Calculated properties

| Formula | Space group | Theory | Result |
|---|---|---|---|
| SnSi2 | I41/amd | DFT (r2SCAN) | unit-cell volume (12 atoms) 295.1 Å³ |
| Fe2SeTe | P-6m2 | DFT (PBE) | unit-cell volume 70.08 Å³; number of formula units Z 1 |
| BaGeP2 | I-42d | r2SCAN+rVV10 | unit-cell volume (Z = 4) 408.8 Å³ |
| LaNiZn | P-62m | DFT (r2SCAN) | unit-cell volume (Z = 3) 177.6 Å³ |